DFT results

| Compound | Space group | Method | Result |
|---|---|---|---|
| GaP (gallium monophosphide) | R-3m, No. 166 | MS2 | cell volume (hexagonal axes, Z = 6) 248.7 Å³ |
| BiTe (bismuth monotelluride) | P6<sub>3</sub>/mmc, No. 194 | GGA-PBEsol | volume of the unit cell 160.5 Å³; number of formula units Z 2 |
| InNaCs<sub>2</sub>Br<sub>2</sub>Cl<sub>4</sub> | I4/mmm, No. 139 | LDA | unit cell volume (20 atoms) 578.3 Å³ |
| Cd<sub>2</sub>OsH<sub>6</sub> | Fm-3m, No. 225 | r²SCAN | volume of the unit cell 331.9 Å³; number of formula units Z 4; volume per atom 9.220 Å³ |
| GaCdAsSe | R3m, No. 160 | r²SCAN | cell volume (hexagonal axes, Z = 3) 306.3 Å³ |
| LaPt | Pmma | r²SCAN+rVV10 | unit cell volume (Z = 2) 95.80 Å³; volume per atom 23.95 Å³ |
| Ge<sub>8</sub>Si<sub>7</sub>C | Cm, No. 8 | LDA | unit-cell volume 621.8 Å³; number of formula units Z 2 |
| ilmenite lithium metaniobate | - | GGA-PBE | unit cell volume (hexagonal axes, 30 atoms) 343.3 Å³ |
| GaAl2As3 | Imm2 | PET-OMat-S (machine-learned potential) | unit-cell volume 283.6 Å³; number of atoms in the cell 12 |
| Ni<sub>4</sub>MnDy | F-43m, No. 216 | r²SCAN | unit cell volume 324.0 Å³; number of formula units Z 4 |
| PbGeO<sub>4</sub> | I4<sub>1</sub>md, No. 109 | r²SCAN | cell volume (Z = 4) 279.7 Å³ |
| Zr6InSb | Pm-3 | r²SCAN | cell volume 178.9 Å³; number of atoms in the cell 8 |
| Sn<sub>5</sub>Sr | P6/mmm, No. 191 | GGA-PBEsol | cell volume 165.6 Å³; number of formula units Z 1; volume per atom 27.61 Å³ |
| Hf<sub>5</sub>Si<sub>4</sub> | P4<sub>1</sub>2<sub>1</sub>2, No. 92 | r²SCAN | unit cell volume (36 atoms) 635.8 Å³ |
| half-Heusler NbCoSb | F-43m | GGA-PBEsol | unit cell volume (12 atoms) 205.4 Å³ |
| Al<sub>3</sub>Cu<sub>12</sub>Si | P4/mmm, No. 123 | r²SCAN | volume of the unit cell (16 atoms) 191.2 Å³ |
| ScInO<sub>3</sub> | P6<sub>3</sub>/mmc, No. 194 | GGA-PBEsol | cell volume 127.1 Å³; number of formula units Z 2 |
| Ru<sub>6</sub>ScP<sub>4</sub> | P-6m2, No. 187 | r²SCAN | volume of the unit cell (11 atoms) 149.9 Å³ |
| SrAgAu4 | Cmmm | PET-OMAD-S (machine-learned potential) | unit cell volume (12 atoms) 247.7 Å³; volume per atom 20.64 Å³ |
| SnTiHf<sub>2</sub>Te<sub>8</sub> | P2/m, No. 10 | r²SCAN+D3(BJ) | unit cell volume (12 atoms) 367.7 Å³ |
| Pu<sub>2</sub>ThCe<sub>3</sub>P<sub>6</sub> | C2/m, No. 12 | r²SCAN | cell volume V 608.6 Å³; number of formula units Z 2 |
| SnCd<sub>2</sub>Se<sub>3</sub> | R3m, No. 160 | LDA | cell volume V (hexagonal axes, Z = 3) 487.3 Å³; volume per atom 27.07 Å³ |
| L10 PtV | - | LDA | volume of the conventional unit cell (2 atoms) 27.08 Å³ |
| BeGeAs2 | I-42d | HSE | unit-cell volume (Z = 4) 314.5 Å³; volume per atom 19.66 Å³ |
| AlCoFeTi | P4/nmm, No. 129 | r²SCAN | cell volume V (Z = 2) 95.76 Å³ |
| PtNb<sub>2</sub>Hf | P4<sub>2</sub>/mmc, No. 131 | PET-OMat-S (machine-learned potential) | unit cell volume 146.2 Å³; number of atoms in the cell 8; volume per atom 18.27 Å³ |
| AlLa<sub>2</sub>Mg | Fm-3m, No. 225 | GGA-PBEsol | unit cell volume (16 atoms) 444.2 Å³ |
| AuCs<sub>3</sub>O<sub>3</sub> | P-1, No. 2 | HSE | unit cell volume (14 atoms) 346.8 Å³; volume per atom 24.77 Å³ |
| Mg3Zn3S4Se2 | P3m1 | GGA-PBEsol | unit-cell volume 263.4 Å³; number of formula units Z 1 |
| NaS (disodium disulfide) | P-6m2, No. 187 | r²SCAN | cell volume V (4 atoms) 89.59 Å³; volume per atom 22.40 Å³ |
| TiSnPb<sub>2</sub>O<sub>6</sub> | P4/mmm, No. 123 | GGA-PBE | volume of the unit cell 132.9 Å³; number of formula units Z 1 |
| Co<sub>3</sub>Ru<sub>5</sub> | Im-3m, No. 229 | r²SCAN | unit-cell volume 215.5 Å³; number of atoms in the cell 16; volume per atom 13.47 Å³ |